First-principles data

monocalcium gallate (CaGa2O4) in No. 4 / r²SCAN+rVV10 / cell volume V (28 atoms) 368.5 Å³
B2 ScAl in Pm-3m / r²SCAN / cell volume V 38.28 Å³ / number of atoms in the cell 2
ZrFeCoGa in No. 216 / PBEsol / cell volume V (Z = 4) 211.5 Å³
Cs3Li3As2 in R-3m / r²SCAN / cell volume V (hexagonal axes) 821.3 Å³ / number of atoms in the cell 24
KNiSnO4 in No. 13 / r²SCAN / cell volume V 202.6 Å³ / number of atoms in the cell 14 / volume per atom 14.47 Å³
face-centered cubic elemental lithium / PBEsol / cell volume V (4 atoms) 80.13 Å³
Pb3CdTeSe3 in No. 99 / HSE06 / cell volume V (Z = 1) 234.2 Å³ / volume per atom 29.28 Å³
SrLaN in No. 129 / SevenNet-0 (machine-learned potential) (remark: doubtful: it relaxed to a cell whose proportions differ from the given one's by over 8%) / cell volume V (6 atoms) 200.0 Å³
SnWO5 in No. 6 / PBEsol / cell volume V (7 atoms) 95.50 Å³
TaNb2 in No. 65 / r²SCAN+D3(BJ) / cell volume V 212.9 Å³ / number of atoms in the cell 12 / volume per atom 17.74 Å³
K6Po2Te in No. 139 / r²SCAN+rVV10 / cell volume V (54 atoms) 2514 Å³
AuCu2In4 in No. 12 / r²SCAN / cell volume V (Z = 2) 288.1 Å³
CuAgAl2O4 in No. 82 / HISS / cell volume V (Z = 2) 188.5 Å³
RbOs2O6 in Fd-3m / r²SCAN / cell volume V (Z = 8) 1034 Å³ / volume per atom 14.36 Å³
ZrCoGe in No. 189 / r²SCAN / cell volume V 140.8 Å³ / number of atoms in the cell 9 / volume per atom 15.65 Å³
NiBi2 in No. 157 / PBE / cell volume V (Z = 3) 227.9 Å³ / volume per atom 25.33 Å³